compound	symmetry	case	theory	remark	result	experiment
ScGa	Cmcm	-	r2SCAN	the magnetic order is undecided	largest atomic moment 0.10 μB; magnetisation 0.06 T; size of the spin polarisation at Fermi level 24 %; lead of parallel spins over the best other order 2 meV per magnetic atom	-
Ba3Ho4O9	R32	-	r2SCAN	-	bulk over shear modulus 2.14; longitudinal sound speed 4.98 km/s; transverse sound speed 2.67 km/s; mean sound speed 2.98 km/s; Debye temperature 347 K; minimum lattice thermal conductivity 0.88 W/(m K)	-
Fe3GePo2	P63/mmc	-	r2SCAN	the magnetic order is undecided	net moment 1.19 μB/atom	-
HfSc3	Pmm2	-	r2SCAN	-	mean Bader charge (Sc) 0.85 e; mean Bader charge (Hf) -2.42 e	-
NbSiTe	P4/nmm	-	r2SCAN+rVV10	-	volume 21.0 Å³/atom	-
Li2AgBr3	Imm2	-	HSE06	-	calculated least direct gap 4.19 eV; calculated band gap with spin-orbit coupling 4.15 eV	-
RhPdZnSn	F-43m	-	r2SCAN	-	interband ε2 (3 eV) 10; interband ε2 (5 eV) 9.6	-
amorphous GeO2	-	Si on Ge's site, mean over sites	HSE06	this method failed its lab check; a learned potential made the glass; the carrier often lies away from the defect	transition level above valence band (+1/0) 0.45 eV; transition level below conduction band (+1/0) 4.77 eV	-
BiLa6O12	R-3	-	r2SCAN	-	magnetisation 0.037 T; spin polarisation at Fermi level -99 %	-
AgF5Sn	C2/c	-	r2SCAN	-	mean Bader charge (Ag) 0.86 e; mean Bader charge (Sn) 2.84 e; mean Bader charge (F) -0.74 e	-
AgMg4Y3	P4/mmm	-	r2SCAN	-	electrons per atom (filled shells, Y 4d) 2.5; band centre from the Fermi level (filled shells, Y 4d) -1.09 eV; electrons per atom (filled shells, Ag 4d) 9.9; band centre from the Fermi level (filled shells, Ag 4d) -4.97 eV	-
ScNi2IrB	P4/mmm	-	r2SCAN	-	resistivity times mean free path along worst axis 16.5 ×10⁻¹⁶ Ω m²	-
As3Cs4	Cmcm	-	r2SCAN+rVV10	-	mean electron mass 3.90 m_e	-
NV3	P6322	-	PBEsol	without LO-TO splitting	top optical phonon 712 cm-1	-
CsSbH2Cl8	P-1	H vacancy	r2SCAN+rVV10 with HSE06 band edges	-	unpaired electrons (charge +1) 0.00; unpaired electrons (charge 0) 1; unpaired electrons (charge -1) 0.00	-
CaPd12Sn3	P4/mmm	-	r2SCAN	-	resistivity times mean free path along worst axis 33.6 ×10⁻¹⁶ Ω m²	-
cobaltite (AsCoS)	-	-	r2SCAN	-	vibrational free energy (50 K) 50 meV/atom; vibrational free energy (100 K) 49 meV/atom; vibrational free energy (200 K) 39 meV/atom; vibrational free energy (298 K) 21 meV/atom; vibrational free energy (600 K) -75 meV/atom; vibrational free energy (1000 K) -260 meV/atom	-
CaMnSn	P4/nmm	at 300 K	r2SCAN	-	frequency below which heat is carried in 100 nm grains (50%) 65 cm-1; frequency below which heat is carried in 100 nm grains (90%) 160 cm-1	-
rock-salt LaTe	Fm-3m	-	AM05	-	elastic constant C33 156 GPa; elastic constant C44 8.0 GPa; elastic constant C66 8.0 GPa	-
BiGeTe3	C2/m	-	r2SCAN+rVV10	-	electrons per atom (filled shells, Te 5s) 1.8; band centre from the Fermi level (filled shells, Te 5s) -11.03 eV; electrons per atom (filled shells, Te 5p) 4.2; band centre from the Fermi level (filled shells, Te 5p) -2.55 eV	-
Ag3Bi4O12	Im-3	-	r2SCAN	-	calculated band gap 0.00 eV	-
AsCl6CuRb2	Fm-3m	-	HSE06	-	calculated least direct gap 2.74 eV; calculated band gap with spin-orbit coupling 1.45 eV	-
AgBr3KRb	P21/m	-	r2SCAN+rVV10	-	volume 34.9 Å³/atom	-
Au3Lu3Sb4	I-43d	-	r2SCAN	-	net moment 0.00 μB/atom	-
SeTe7V3W	R3m	-	r2SCAN + spin-orbit coupling	-	orbital moments (spins along c, Se) 0.001 μB	-
MnO3Si	Pbcn	-	r2SCAN+U and HSE06	-	static permittivity 8.8	MnO3Si (rhodonite, P-1): static permittivity 7.1 (natural mineral)
Au2Ga2Y	I4/mmm	-	r2SCAN	-	width of hyperbolic range 0.00 eV; mean interband ε2 from 800 to 2500 nm 27	-
C3Mo2S3Sc4	C2/c	-	r2SCAN	-	mean Bader basin volume (Sc) 9.5 Å³; mean Bader basin volume (Mo) 13.4 Å³; mean Bader basin volume (C) 14.0 Å³; mean Bader basin volume (S) 20.8 Å³	-
Au3Sb3Sn	P-1	-	r2SCAN+rVV10	-	resistivity times mean free path along worst axis 29.5 ×10⁻¹⁶ Ω m²	-
La4AgN2	Cmcm	-	r2SCAN	-	net moment 0.13 μB/atom	-
Ba3Mg2O14Si4Sr	Cm	-	r2SCAN	-	mean Bader basin volume (Ba) 24.3 Å³; mean Bader basin volume (Sr) 17.3 Å³; mean Bader basin volume (Mg) 5.2 Å³; mean Bader basin volume (Si) 2.9 Å³; mean Bader basin volume (O) 17.4 Å³	-
As2CuSn	Pmn21	-	r2SCAN	-	plasma frequency 3.68 eV; rms Fermi velocity 5.29 ×10⁵ m/s; resistivity times mean free path 20.9 ×10⁻¹⁶ Ω m²; lowest plasma frequency 3.09 eV; highest plasma frequency 4.14 eV; resistivity times mean free path along best axis 16.8 ×10⁻¹⁶ Ω m²	-